[DFT (PBEsol)] Zr2HfN3 (P-3m1): conventional cell volume (Z = 1) = 70.00 Å³, volume per atom = 11.67 Å³
[MACE-MPA-0 (machine-learned potential)] Cu4Al (P21/m): cell volume V (10 atoms) = 123.4 Å³
[r2SCAN+rVV10] WMoO6 (Pmn21): cell volume = 196.6 Å³, number of atoms in the cell = 16
[DFT (PBEsol)] H4NF-I: volume of the unit cell = 118.8 Å³, number of atoms in the cell = 12
[revPBE+D3(BJ)] Li3Au (Fm-3m): volume of the unit cell = 214.7 Å³, number of atoms in the cell = 16
[r2SCAN meta-GGA] Ni2In2Sn (P-3m1): conventional cell volume (5 atoms) = 88.15 Å³
[r2SCAN meta-GGA] Co2HfGe (Pnma): volume of the conventional unit cell = 225.3 Å³, number of formula units Z = 4, volume per atom = 14.08 Å³
[MACE-MPA-0 (machine-learned potential)] EuPtAlGe2 (Imm2): unit-cell volume (Z = 2) = 203.1 Å³, volume per atom = 20.31 Å³
[r2SCAN meta-GGA] Nb2Ni (Fmmm): unit-cell volume = 184.6 Å³, number of atoms in the cell = 12
[r2SCANh] tetragonal rutile SnO2: conventional cell volume (Z = 2) = 71.70 Å³
[r2SCAN+SOC] Ca3LaAl8 (P3m1): conventional cell volume = 258.6 Å³, number of atoms in the cell = 12
[r2SCAN meta-GGA] Dy3Au3Bi4 (I-43d): conventional cell volume = 1025 Å³, number of formula units Z = 4
[r2SCAN meta-GGA] W2MoTc (Fm-3m): conventional cell volume (16 atoms) = 246.7 Å³
[r2SCAN+rVV10] C12H12Br6N6Re (P-1): unit-cell volume (37 atoms) = 491.7 Å³
[B3LYP] Re3B (Cmcm): unit-cell volume = 201.9 Å³, number of formula units Z = 4
[r2SCAN+SOC] TaMoN2 (P321): cell volume V = 133.2 Å³, number of atoms in the cell = 12
[LDA+U] Ag2UO4 (Cmmm): volume of the conventional unit cell (14 atoms) = 214.5 Å³
[r2SCAN meta-GGA] Zr2Se (Pnnm): conventional cell volume = 729.7 Å³, number of formula units Z = 12
[GFN1-xTB (tight binding)] CuAu-ordered GaAlAs2 (P-4m2): unit cell volume (4 atoms) = 91.22 Å³, volume per atom = 22.81 Å³
[rev-vdW-DF2] hexagonal SrNiO3 (P63/mmc): unit-cell volume = 119.1 Å³, number of atoms in the cell = 10, volume per atom = 11.91 Å³
[PET-OMAD-S (machine-learned potential)] Sn3TeSe3S2 (R3): unit cell volume (hexagonal axes, Z = 3) = 700.1 Å³
[HSE06 hybrid DFT] InSnI3 (R-3): volume of the conventional unit cell (hexagonal axes, Z = 6) = 1420 Å³
[HSE06 hybrid DFT] FrLaO2 (P4/nmm): unit-cell volume (8 atoms) = 201.7 Å³, volume per atom = 25.21 Å³
[PET-MAD-S 1.6+D3(BJ) (machine-learned potential)] anti-CdCl2-type Cs2O (remark: doubtful: it relaxed to a cell whose proportions differ from the given one's by over 8%): unit cell volume (hexagonal axes, 9 atoms) = 286.7 Å³
[DFT (PBE)] Ge2BC2 (I4/mmm): cell volume = 126.9 Å³, number of formula units Z = 2
[r2SCAN meta-GGA] Sc4RhInGa2 (R-3m): unit cell volume (hexagonal axes, Z = 3) = 458.4 Å³
[r2SCAN meta-GGA] MgMnGe (P4/nmm): cell volume V = 105.2 Å³, number of formula units Z = 2
[r2SCAN meta-GGA] RhPdBeAl5 (P-6m2): unit cell volume (8 atoms) = 117.4 Å³, volume per atom = 14.67 Å³
[r2SCAN meta-GGA] Mg3Ir2Cu (Cmmm): conventional cell volume = 177.2 Å³, number of formula units Z = 2
[SevenNet-l3i5+D3(BJ) (machine-learned potential)] tetragonal BaO2 (I4/mmm): unit cell volume = 101.5 Å³, number of formula units Z = 2, volume per atom = 16.92 Å³
[rMS-RPBEl] Ta3TiC2Ge2 (P3m1): volume of the unit cell = 111.4 Å³, number of atoms in the cell = 8
[DFT-LDA] NiPdCo4S8 (F-43m): cell volume (56 atoms) = 790.1 Å³